[MACE-MPA-0 (machine-learned potential)] Ta2NbAsO10 in Amm2: volume of the unit cell = 463.9 Å³, number of formula units Z = 2
[r2SCAN+rVV10] C5H6MnN8 in Fdd2: volume of the unit cell = 3414 Å³, number of formula units Z = 16, volume per atom = 10.67 Å³
[DFT (r2SCAN)] LuAl2N3 in #44: volume of the unit cell (12 atoms) = 146.7 Å³, volume per atom = 12.22 Å³
[DFT (r2SCAN)] CaIrCuH6 in #160: volume of the unit cell (hexagonal axes) = 266.8 Å³, number of atoms in the cell = 27